Computed values

Compound, Space group, System, Theory, Remark, Result, lab value
HfAsBi, P4/nmm, -, RPA@r2SCAN, -, formation enthalpy -0.25 eV atom⁻¹, -
InB₄N₃As₂, "R3m, no. 160", -, HSE06, -, DOS within ~0.2 eV of EF 0.026 states/eV per atom, -
Sc2In4O9, P-3c1, at 300 K, r2SCAN, -, 50% thermal conductivity accumulation frequency 64 cm-1; 90% thermal conductivity accumulation frequency 123 cm-1, -
Mg3ZnIn3, Cmmm, -, r2SCAN, -, reflectance at 450 nm 76 %; reflectance at 550 nm 76 %; reflectance at 633 nm 80 %; reflectance at 650 nm 82 %, -
Pd₈La₃Sr, "R3m, no. 160", -, r2SCAN, -, spectral position of the reflectivity minimum 510 nm; reflectance at the dip 48 %, -
NaPbTiBiO6, F-43m, -, PBEsol, -, electron effective mass 0.35 m₀, -
3R-tungsten diselenide, "R3m, no. 160", "arsenic substituting for selenium (As_Se), 3a site (0, 0, 0.25), most favorable growth conditions for the defect", r2SCAN+rVV10 with HSE06 band edges, -, E_form at the VBM (q = 0) 0.88 eV; E_form at the VBM (q = -1) 0.97 eV, -
Ni2FeGe, P21/m, -, r2SCAN, -, maximum ρλ over the transport axes 53.8 ×10⁻¹⁶ Ω m², -
SnAgMg₆, "P4/mmm, no. 123", -, r2SCAN, -, average Bader charge of Mg 1.19 e; average Bader charge of Ag -3.87 e; average Bader charge of Sn -3.27 e, -
FeRuSrO₆, "P312, no. 149", "osmium substituting for iron (Os_Fe), 1 in every 6 substituted", r2SCAN, -, largest single-site spin moment (m_max) 2.439 μB, -
minium (red lead), -, -, TM, -, computed width of the largest electronic gap close to EF 1.283 eV; computed HOMO-LUMO gap 1.283 eV, band gap = 2.1 eV (diffuse reflectance spectroscopy)
Ba₅Sb₃F, "I4/mcm, no. 140", "fluorine vacancy diffusion, ion charge: -1, path: the easiest that leads in all three directions", r2SCAN+rVV10 on a learned potential's paths, -, Em (3D) 2.87 eV, -
NbSbF₁₀, "P-1, no. 2", -, r2SCAN+rVV10, -, √⟨u²⟩ per Cartesian component for Nb at 0 K 0.043 angstrom; √⟨u²⟩ per Cartesian component for Sb at 0 K 0.040 angstrom; √⟨u²⟩ per Cartesian component for F at 0 K 0.072 angstrom, -
IrPdLiF₆, "P-31c, no. 163", -, r2SCAN, -, m* of holes parallel to the (001) plane 14 m₀; mh* along c 7.0 m₀, -
Zn₂AuRu, "P4/mmm, no. 123", -, r2SCAN, -, saturation magnetic polarisation Js 0.053 T; degree of spin polarisation at the Fermi energy -24 %, -
Nb3B3C, Cmcm, dilute Au solute, r2SCAN, it replaces Nb; with a chemical potential of -1.38 eV for the replaced atom, E_sol relative to the pure solute element 3.08 eV, -
Ag2AuSn, P3m1, -, LDA, -, formation enthalpy 0.08 eV atom⁻¹, -
ZnIn2SnAs4, I-42m, "(110) surface, ending in ZnSnAs2 over As, from the bulk band edges", HSE06, -, CBM depth below vacuum 4.70 eV, -
Tc₃FeO₁₂, "R3c, no. 161", -, r2SCAN, -, electron occupation of the 3d subshell per iron atom 5.7; mean energy of the filled iron 3d states measured from the valence band edge -3.84 eV; electron occupation of the 4d subshell per technetium atom 4.2; mean energy of the filled technetium 4d states measured from the valence band edge -4.50 eV; electron occupation of the 2p subshell per oxygen atom 4.6; mean energy of the filled oxygen 2p states measured from the valence band edge -2.25 eV, -
Ho2O3, Ia-3, -, r2SCAN, -, holmium phonon band centre 148 cm-1; oxygen phonon band centre 417 cm-1, -
Al₃Be₂Rh₄Co₂, "I4/mmm, no. 139", "double counting: fixed, bands: pbesol, kelvin: 600", PBEsol+DMFT at 600 K with a fixed double counting, -, magnetic-ion contribution to the states at the poorer edge of the DMFT gap (0 if there is no gap or a wide band sets it) 0.00 %, -
Cu₃O, "P-31m, no. 162", at 6 GPa, r2SCAN, -, softest optical mode frequency at q = 0 (negative if unstable) 112.2 cm-1, -
TiWCN, "R3m, no. 160", at 7.5 GPa, r2SCAN, -, volume 9.8 Å3/atom, -
Cd₂SrP₂, "P-3m1, no. 164", at T = 300 K, r2SCAN, -, "κph ∥ a 4.5 W/(m·K); κph ∥ b 4.5 W/(m·K); κL,c 3.5 W/(m·K)", -